DFT results

With DFT-r2SCAN, we obtain for Pb2FePaO8 (Cmmm) a ΔH_f of -1.89 eV per atom.

Calculations on RbFeTe2 (C2/c) with r²SCAN+rVV10 yield an energy above the ground-state hull of 0.0 meV atom⁻¹, an E_coh of 3.32 eV per atom, a ρ of 4.73 g/cm3 and a ΔE_f with SOC of -0.623 eV per atom.

Calculations on a (101)-oriented Ti2WGe2 surface (P4/mbm) (t_film = 12.3 Å) with DFT-PBEsol yield a workfunction of 4.05 eV.

Calculations on CuSbSe (Pmn21) with DFT-r2SCAN yield a N(E) within ~0.2 eV of E_F of 0.330 states/eV per atom, a direction-averaged Drude plasma frequency of 3.956 eV and a (ρλ)_avg over directions of 20.56 10⁻¹⁶ Ω m².

With DFT-r2SCAN, we obtain for Ba2TlNbO6 (R-3) (+1.6% uniaxial strain along [0001]) an electron effective mass of 0.34 m₀.

Calculations on Ca2Ru2Ga (Immm) with DFT-r2SCAN yield a volume of 20.7 A^3/atom.

With DFT-r2SCAN, we obtain for TaNbGa2 (Pmc21) a tantalum 5d occupation number per atom of 4.0, a normalized first moment of the occupied Ta 5d projected density of states about E_F of -2.39 eV, a niobium 4d occupation number per atom of 4.3, a normalized first moment of the occupied Nb 4d projected density of states about E_F of -2.34 eV, a gallium 4s occupation number per atom of 1.0 and a normalized first moment of the occupied Ga 4s projected density of states about E_F of -7.68 eV.

Calculations on BeO(11−20) (wurtzite structure) with a Sb(0001) overlayer with r²SCAN+rVV10 with HSE06 band edges yield a Φ_Bn of 5.56 eV.

With r²SCAN with HSE06 band edges, we obtain for O vacancy in fergusonite YNbO4 (C2/c) (site 8f at 0.25 0.47 0.2) (remark: further charges may be stable) a 0–0 transition energy for hole capture starting from charge state +1 of 3.28 eV, a Franck–Condon relaxation energy on hole trapping by the +1 charge state of 1.14 eV, a mean phonon energy E_ph for capture of a hole by the +1 charge state of 51 meV, a Huang–Rhys factor (lower bound) for hole capture in the +1 charge state of 22.6 and a PL band maximum ħω_max for radiative capture of a VBM hole in charge state +1 of 2.14 eV.

With r²SCAN+U, we obtain for Cu3Mo2O9 (Pnma) a NN Mo–O separation of 1.72 Å and a NN Cu–O separation of 1.86 Å.

With r²SCAN+rVV10, we obtain for Mg2MnIBr5 (Cm) (no spin) an a of 6.603 Å, a lattice parameter b of 11.38 Å, a cell length c of 6.331 Å, a ρ of 4.398 g/cm3 and an average nearest-neighbor distance ⟨d_NN⟩ of 2.565 Å.

Calculations on Rh3Sb2As2 (P21/c) with DFT-r2SCAN yield a wavelength at the reflectance minimum of 440 nm and a reflectivity at the dip wavelength of 47 %.

Calculations on a dilute Ni solute in A15 Mo3Ge (Pm-3n) with DFT-r2SCAN (remark: it replaces Ge) yield a dissolution energy at saturation of 0.04 eV and a solute misfit volume of -2.7 Å³ per solute atom.

Calculations on YHfPt2 (P21/m) with DFT-r2SCAN yield a plasma frequency of 3.58 eV, a root mean square (RMS) electron velocity on the Fermi surface of 4.94 ×10⁵ m/s, a product of resistivity and mean free path of 19.8 ×10⁻¹⁶ Ω m², a smallest principal plasma frequency of 2.87 eV, a Drude plasma energy (maximum over directions) of 4.01 eV and a figure of merit ρλ along the optimal transport axis of 15.7 ×10⁻¹⁶ Ω m².

With r²SCAN+rVV10, we obtain for Ti4AgCu3Al4 (Amm2) a N(E) within ~0.4 eV of E_F of 0.511 states/eV per atom, a spin polarisation in the vicinity of the Fermi level of -1.19 % and a maximum local spin moment of 1.198 μB.

With DFT-r2SCAN, we obtain for Ba4SbICl4 (Cm) an electron effective mass of 0.89 m₀.